Calculated properties

When SnGe3Si2N8 [R3m, #160] is calculated with PET-OMat-S (machine-learned potential), the lowest q = 0 optical phonon frequency ν_opt (minus sign if imaginary) is 141.4 1/cm, the directionally averaged lattice thermal conductivity κL at room temperature is 17.59 W/(m·K), the basal-plane (⊥ c) lattice thermal conductivity at room temperature is 16.21 W/(m·K), the phonon thermal conductivity along the c-axis at room temperature is 20.34 W/(m·K) and the Tr(κL)/3 at room temperature with zero isotopic mass variance is 18.48 W/(m·K). We ran r2SCAN+rVV10 on C11H15N3OS [P-1, #2] and found that its V/N is 9.2 Å^3/atom. When C22H16CuN10O6 [P-1, #2] is calculated with r2SCAN+rVV10, the mean atoms-in-molecules (AIM) charge on Cu is 1.19 e, the mean atoms-in-molecules (AIM) charge on C is 0.21 e, the mean atoms-in-molecules (AIM) charge on O is -0.59 e, the mean atoms-in-molecules (AIM) charge on N is -0.43 e and the mean atoms-in-molecules (AIM) charge on H is 0.12 e. When Sr2Ni4InSn3 [P-4m2] is calculated with DFT-r2SCAN, the (ρλ)_max (worst transport axis) is 24.0 ×10⁻¹⁶ Ω m². We ran r2SCAN+rVV10 on Sr2NbMoO6 [C2/m] and found that its V/N is 12.9 Å^3/atom. We ran r2SCAN+U on CdNi2TeO6 [R3] and found that its magnetization M is 0.00 μ_B/atom. We ran DFT-r2SCAN on GaIrHf [P-62m, #189] and found that its μ0M is 0.017 T and its electron spin polarisation at εF is 46 %. We ran DFT-PBEsol on HgZr2N [Cmcm, #63] (at the lattice parameters of Zr2ZnN) and found that its lowest q = 0 optical phonon frequency ν_opt (minus sign if imaginary) is 56.37 1/cm. When VNiTe5 [Cmcm, #63] is calculated with r2SCAN+rVV10, the calculated band-gap energy is 0.00 eV. When Cu2SrO3 [Cmmm, #65] is calculated with DFT-r2SCAN, the elastic modulus c44 is 18.5 GPa, the elastic modulus c55 is 33.0 GPa and the elastic modulus c66 is 105 GPa. We ran perturbation theory (r2SCAN) on LaPaS4 [R-3m] and found that its electronic relative permittivity εel provided to AMSET is 8.7. We ran DFT-r2SCAN on PtCo6Fe [C2/m, #12] and found that its elastic shear modulus is 75.8 GPa, its Young's modulus is 202 GPa, its negative ratio of transverse to axial strain is 0.33, its D_calc is 10.8 g/cc, its bulk modulus of elasticity is 203 GPa and its AU is 2.1.